At the r2SCAN meta-GGA level, elpasolite BiF$_6$NaRb$_2$ shows a 4p orbital population per Rb atom (occupied states) of 6.0, a centroid of the occupied Rb 4p PDOS (E$_{VBM}$ = 0) of -8.99 eV, a 6s orbital population per Bi atom (occupied states) of 1.8, a centroid of the occupied Bi 6s PDOS (E$_{VBM}$ = 0) of -7.11 eV, a 6p orbital population per Bi atom (occupied states) of 1.0 and a centroid of the occupied Bi 6p PDOS (E$_{VBM}$ = 0) of -4.06 eV.

At the HSE06 hybrid DFT level, ordered GeSe$_{0.75}$S$_{0.25}$ in Pm shows a magnetization M of 0.0 μB/atom.

At the HSE06 with spin–orbit coupling level, BaPtSi in P213 shows a thermoelectric power of the undoped crystal at 300 K of 7 μV/K, a thermoelectric power of the undoped crystal at 600 K of 13 μV/K and a thermoelectric power of the undoped crystal at 900 K of 16 μV/K.

According to r2SCAN+rVV10 with HSE06 band edges, the La$_{2}$SiO$_{5}$(100)/HfS$_{3}$(001) interface has a valence-band edge of La$_{2}$SiO$_{5}$ above that of HfS$_{3}$ of 0.56 eV and a conduction-band edge of La$_{2}$SiO$_{5}$ above that of HfS$_{3}$ of 4.86 eV.

According to r2SCAN+rVV10 shifted to the HSE06 gap, C$_{13}$H$_{16}$N$_{4}$O$_{7}$ in P$\bar{1}$ has a zero-frequency electronic refractive index of 1.71, a high-frequency dielectric constant of 2.94, a real refractive index (589 nm) of 1.75, a long-wavelength refractive-index anisotropy of 0.373, a 589 nm birefringence of 0.414 and a ν$_{d}$ of 26.

At the HSE06 hybrid DFT level, intermetallic LiZrPtTl in F$\bar{4}$3m shows a calculated electronic band gap of 1.3 eV.

At the r2SCAN meta-GGA level, La3PtAg in P-1 shows a La 5d PDOS at E$_{F}$ (states/eV/La atom) of 1.05, a La 4f PDOS at E$_{F}$ (states/eV/La atom) of 0.12, a Pt 5d PDOS at E$_{F}$ (states/eV/Pt atom) of 0.14 and an Ag 4d PDOS at E$_{F}$ (states/eV/Ag atom) of 0.057.

According to HSE06 hybrid DFT, Au(O2)Cl in C2/c has a calculated electronic band gap of 0.9 eV.

According to r2SCAN meta-GGA, PuPd6Au in P4/mmm has an unscreened plasma frequency of 4.16 eV, an RMS Fermi velocity of 5.89 ×10⁵ m/s, a λ × ρ$_{0}$ of 18.6 ×10⁻¹⁶ Ω m², a minimum plasma frequency of 3.56 eV, a largest intraband plasma frequency of 4.43 eV and a resistivity × MFP along the best axis of 17.3 ×10⁻¹⁶ Ω m².

At the r2SCAN+rVV10 level, the 119Sn Mössbauer spectrum of Au4Sn2Bi3 in C2/m shows a Sn Mössbauer shift δ (w.r.t. CaSnO$_{3}$ or SnO$_{2}$) of 2.28 mm/s, a quadrupolar splitting for Sn of 0.57 mm/s, a principal EFG component V$_{zz}$ at the Sn site of -6.35 ×10²¹ V/m² and a η of the EFG at Sn of 0.70.

At the PET-OMat-S+D3(BJ) (machine-learned potential) level, cesium potassium indium iodide (Cs$_{2}$KInI$_{4}$) in P2/m shows a lowest ω$_{opt}$(Γ) (< 0 if imaginary) of 18.31 cm⁻¹.

According to r2SCAN meta-GGA, scandium hafnium iron arsenide (Sc$_{3}$Hf$_{3}$FeAs$_{2}$) in P$\bar{6}$2m has a magnitude of the As quadrupole coupling constant of 2.00 MHz and a frequency of the uppermost As NQR line of 1.00 MHz.